At the r²SCAN level, the aluminum 2p core state in A15 V3Al (reference: aluminium, in space group 225) shows a binding energy from the Fermi level of 70.96 eV, a binding energy shift of -1.74 eV, an initial state part of the shift of -2.01 eV and a screening part of the shift of 0.27 eV. At the r²SCAN level, the ruthenium 3d core state in WC-type RuB (reference: ruthenium, in space group 194) shows a binding energy from the Fermi level of 280.23 eV, a binding energy shift of 0.23 eV, an initial state part of the shift of -0.09 eV and a screening part of the shift of 0.32 eV. According to r²SCAN, the palladium 3d core state in orthorhombic Ti2Pd3 [Cmcm] (reference: palladium, in space group 225) has a binding energy from the Fermi level of 336.65 eV, a binding energy shift of 1.57 eV, an initial state part of the shift of 1.09 eV and a screening part of the shift of 0.49 eV. According to r²SCAN, the nitrogen 1s core state in tetragonal Nb4N3 (reference: TiN, in space group 225) has a binding energy from the Fermi level of 397.55 eV, a binding energy shift of 0.38 eV, an initial state part of the shift of 0.36 eV and a screening part of the shift of 0.02 eV. At the r²SCAN level, the O 1s core level of Ru3IrO8 [Immm] (reference: IrO2, in space group 136) shows a binding energy from the Fermi level of 529.42 eV, a binding energy shift of -0.58 eV, an initial state part of the shift of -0.50 eV and a screening part of the shift of -0.08 eV. At the r²SCAN level, the platinum 4f core state in Cr3Si-type Ti3Pt (reference: platinum, in space group 225) shows a binding energy from the Fermi level of 72.31 eV, a binding energy shift of 1.24 eV, an initial state part of the shift of 0.70 eV and a screening part of the shift of 0.54 eV. According to r²SCAN, the scandium 2p core state in hexagonal Sc5Si3 [P6_3/mcm] (reference: scandium, in space group 194) has a binding energy from the Fermi level of 398.42 eV, a binding energy shift of 0.12 eV, an initial state part of the shift of -0.05 eV and a screening part of the shift of 0.17 eV. According to r²SCAN, the iron 2p core state in orthorhombic ZrFeP [Pnma] (reference: LaFePO, in space group 129) has a binding energy from the Fermi level of 707.26 eV, a binding energy shift of 0.46 eV, an initial state part of the shift of 0.50 eV and a screening part of the shift of -0.04 eV. According to r²SCAN, the hafnium 4f core state in monoclinic HfTe3 [P2_1/m] (reference: hafnium, in space group 194) has a binding energy from the Fermi level of 15.13 eV, a binding energy shift of 0.93 eV, an initial state part of the shift of 0.78 eV and a screening part of the shift of 0.14 eV. At the r²SCAN level, the titanium 2p core state in inverse perovskite Ti3InN (reference: titanium, in space group 194) shows a binding energy from the Fermi level of 453.90 eV, a binding energy shift of 0.10 eV, an initial state part of the shift of 0.21 eV and a screening part of the shift of -0.10 eV. According to r²SCAN, the hafnium 4f core state in orthorhombic HfNiGe [Pnma] (reference: hafnium, in space group 194) has a binding energy from the Fermi level of 14.55 eV, a binding energy shift of 0.35 eV, an initial state part of the shift of 0.22 eV and a screening part of the shift of 0.13 eV. According to HSE, the zirconium 3d5/2 core state in hexagonal ZrP [P6_3/mmc] has a binding energy from the Fermi level of 178.75 eV. At the r²SCAN level, the tin 3d core state in D019 Ni3Sn (reference: white tin, in space group 141) shows a binding energy from the Fermi level of 484.95 eV, a binding energy shift of 0.05 eV, an initial state part of the shift of -0.22 eV and a screening part of the shift of 0.27 eV. At the r²SCAN level, the boron 1s core state in CrB-type NiB (reference: ZrB2, in space group 191) shows a binding energy from the Fermi level of 188.31 eV, a binding energy shift of 0.41 eV, an initial state part of the shift of 0.73 eV and a screening part of the shift of -0.32 eV. At the r²SCAN level, the cobalt 2p core state in monoclinic Co2Al9 [P2_1/c] (reference: CoTe2, in space group 164) shows a binding energy from the Fermi level of 778.48 eV, a binding energy shift of 0.42 eV, an initial state part of the shift of 0.37 eV and a screening part of the shift of 0.05 eV. At the r²SCAN level, the niobium 3d core state in tetragonal NbRu (reference: niobium, in space group 229) shows a binding energy from the Fermi level of 203.60 eV, a binding energy shift of 1.30 eV, an initial state part of the shift of 1.40 eV and a screening part of the shift of -0.10 eV.